DFT-r2SCAN predicts that ZnMnHf<sub>2</sub> (P4/mmm, #123) has an electric field gradient V<sub>zz</sub> at Hf of 4.12 ×10²¹ V/m², a η<sub>Q</sub>(Hf) of 0.00, a magnitude of the Hf quadrupole coupling constant of 336 MHz, a frequency of the uppermost Hf NQR line of 72.0 MHz, an electric field gradient V<sub>zz</sub> at Mn of 2.37 ×10²¹ V/m² and a η<sub>Q</sub>(Mn) of 0.00.
DFT-r2SCAN predicts that AgRh<sub>5</sub>Y<sub>2</sub>B<sub>2</sub> (P4/mbm, #127) has an unscreened Drude ħω_p of 4.12 eV, a minimum principal-axis bare plasma energy ħω_p,min of 2.93 eV, a lowest-energy plasmon of 12.61 eV, a plasmonic quality factor −ε<sub>1</sub>/ε<sub>2</sub> at 633 nm of 0.21, a fraction of incident sunlight absorbed by an opaque specimen of 43 % and a luminous transmittance of a 10 nm thick film of 26 %.
PBEsol+DMFT gives NbTaHf (P3m1, #156) a long-time d-shell moment in the paramagnet (maximum over sites) of 0.143 Bohr magnetons, a max. instantaneous d moment of 1.740 Bohr magnetons and a m*/m<sub>band</sub> of 1.054.
DFT-HSE06 gives Sr vacancy in Ba3SrSb2O9 (P-1) (site 1b at 0 0 0.5) a (4+/3+) CTL above the VBM of 0.81 eV and a (4+/3+) CTL below the CBM of 4.31 eV.
DFT-r2SCAN gives CrLaSe<sub>3</sub> (Pnma, #62) a calculated E<sub>g</sub>^dir of 0.34 eV.
DFT-r2SCAN gives Ir<sub>2</sub>RuTi<sub>2</sub>GeSi (I2<sub>1</sub>2<sub>1</sub>2<sub>1</sub>, #24) a volumetric mass density of 10.77 g/cm³ and an E<sub>coh</sub> of 6.38 eV atom⁻¹.
DFT-r2SCAN predicts that Sn<sub>2</sub>Pd<sub>4</sub>LaSr (P-6m2, #187) has a mean net atomic charge of Sr from Bader analysis of 1.42 e, a mean net atomic charge of La from Bader analysis of 1.62 e, a mean net atomic charge of Pd from Bader analysis of -0.81 e and a mean net atomic charge of Sn from Bader analysis of 0.09 e.
DFT-r2SCAN gives IrRu<sub>3</sub>O<sub>8</sub> (Immm, #71) (temperature: 600 K) a κ<sub>L</sub> of 29 W/(m·K), an isotopically pure κ<sub>ph</sub> of 29 W/(m·K), a κ<sub>ph</sub> with boundary scattering for 100 nm grains of 16 W/(m·K), a lattice contribution to the thermal diffusivity of 8.0 mm²/s, a constant-volume volumetric heat capacity ρc_v of 3.58 MJ/(m³ K) and an anharmonic phonon linewidth as a percentage of phonon frequency (weighted by heat capacity) of 0.89.
DFT-r2SCAN predicts that CaGaIrO6 (P-31c) has a calculated energy band gap of 0.00 eV.
DFT-r2SCAN gives Ni<sub>3</sub>Co<sub>3</sub>Cr<sub>2</sub> (Pmmm, #47) a calculated energy band gap of 0.00 eV.
r2SCAN+U predicts that MgFeVP<sub>4</sub>O<sub>14</sub> (P1, #1) (temperature: 300 K) has a median heat-carrier MFP of 32 nm, a thermal-conductivity-weighted median phonon group velocity of 3.4 km/s and a median lifetime of the phonons responsible for heat conduction of 7.4 ps.
DFT-r2SCAN predicts that Ni<sub>4</sub>LaBaSi<sub>2</sub> (P-6m2, #187) has an unscreened Drude ħω_p of 4.96 eV, a minimum principal-axis bare plasma energy ħω_p,min of 1.84 eV, a lowest-energy plasmon of 11.91 eV, a plasmonic quality factor −ε<sub>1</sub>/ε<sub>2</sub> at 633 nm of 0.19, a fraction of incident sunlight absorbed by an opaque specimen of 43 % and a luminous transmittance of a 10 nm thick film of 36 %.
r2SCAN shifted to the HSE06 gap predicts that Hf<sub>5</sub>K<sub>4</sub>O<sub>12</sub> (P-3m1, #164) has a long-wavelength index of refraction of 1.89, an electronic contribution to the dielectric constant of 3.57, a RI at 589 nm of 1.92, a Δn (long-wavelength limit) of 0.004, an optical anisotropy Δn (589 nm) of 0.005 and a constringence of 43.
SCAN+rVV10 predicts that lead substituting for indium (Pb<sub>In</sub>) in In<sub>2</sub>Ni<sub>4</sub>Sr (I4/mcm, #140) (1/8 substitution) (remark: doubtful: it includes the strain energy of another functional's geometry) has a substitutional energy of 0.40 eV.
DFT-r2SCAN gives NbTiGeC (P-6m2, #187) a stiffness coefficient c<sub>11</sub> of 237 GPa, a stiffness coefficient c<sub>12</sub> of 156 GPa, a stiffness coefficient c<sub>13</sub> of 149 GPa, a stiffness coefficient c<sub>33</sub> of 274 GPa and a stiffness coefficient c<sub>44</sub> of 135 GPa.
r2SCAN+rVV10 gives ZrZnCsTe<sub>3</sub> (P2<sub>1</sub>/m, #11) an unsigned on-site spin magnetic moment (Zr, w/ SOC) of 0.57 Bohr magnetons.